Computed values

Sc2Ni3Si (P6_3/mmc) by DFT (PBEsol) -> unit cell volume 160.9 Å³, number of formula units Z 2, volume per atom 13.41 Å³
Pd5PtGe3 (Amm2) by hybrid DFT (HSE06) -> unit cell volume (Z = 2) 270.1 Å³
MgSn5 (Cmmm) by hybrid DFT (HSE06) (remark: doubtful: it relaxed to a cell whose proportions differ from the given one's by over 8%) -> unit cell volume (Z = 2) 312.6 Å³
Cu3SiTe (P2_1) by r2SCAN+rVV10 -> unit cell volume (Z = 16) 1387 Å³
ScZr7 (Immm) by PET-OMAD-S (machine-learned potential) -> unit cell volume 359.5 Å³, number of formula units Z 2, volume per atom 22.47 Å³
TlBi(SeO3)2 (P-3m1) by DFT (r2SCAN) -> unit cell volume 225.1 Å³, number of atoms in the cell 10
Ca2Bi (I4/mmm) by CHGNet 0.3.0 (machine-learned potential) -> unit cell volume 413.2 Å³, number of formula units Z 4
Zr5NbC5 (C2/m) by DFT (PBEsol) -> unit cell volume (22 atoms) 296.3 Å³